{"compound": "ZrPd3Si2", "space_group": "P6/mmm", "method": "DFT-PBEsol", "density [g/cc]": 8.256, "mean distance to the closest neighbouring atom [Å]": 2.551, "a-axis lattice constant [Å]": 5.349, "cell parameter along the c axis [Å]": 3.788, "average distance from the Pd site to its 8 nearest neighbors [Å]": 2.559}
{"compound": "Ti4MoCu3", "space_group": "P4/mmm", "method": "DFT-r2SCAN", "density [g/cc]": 6.72}
{"compound": "a-Zr-N (28 at.% N, balance Zr)", "method": "DFT-r2SCAN", "remark": "a learned potential made the glass", "density [g/cc]": 6.425, "mean coordination number": 10.7, "mean bond distance [Å]": 2.932, "formation energy E_f [eV/atom]": -0.873}
{"compound": "rubidium hexaiodostannate (Rb2SnI6)", "space_group": "Fm-3m", "method": "r2SCAN+rVV10", "density [g/cc]": 4.58, "energy relative to the most stable decomposition products [meV per atom]": 11, "crystal binding energy relative to isolated atoms [eV/atom]": 2.54}
{"compound": "strontium peroxide (SrO2)", "space_group": "Immm", "method": "DFT-r2SCAN", "density [g/cc]": 4.35, "energy relative to the most stable decomposition products [meV per atom]": 23, "crystal binding energy relative to isolated atoms [eV/atom]": 4.55, "experimental value": "SrO2 (tetragonal, I4/mmm): density = 4.71 g/cm³ (X-ray density)"}
{"compound": "Cu2Au4Al3", "space_group": "Imm2", "method": "DFT-r2SCAN", "density [g/cc]": 12.17, "energy relative to the most stable decomposition products [meV per atom]": 21, "crystal binding energy relative to isolated atoms [eV/atom]": 3.87, "D(E_F) [per eV per atom]": 0.24}
{"compound": "Cr2Al", "space_group": "P-3m1", "method": "r2SCAN+rVV10", "density [g/cc]": 5.45, "crystal binding energy relative to isolated atoms [eV/atom]": 3.90, "D(E_F) [per eV per atom]": 0.04, "experimental value": "Cr2Al (I4/mmm): density = 5.633 g/cm³ (X-ray)"}
{"compound": "Eu2HoTaO6", "space_group": "P2_1/c", "method": "DFT-r2SCAN", "density [g/cc]": 8.96, "energy relative to the most stable decomposition products [meV per atom]": -21}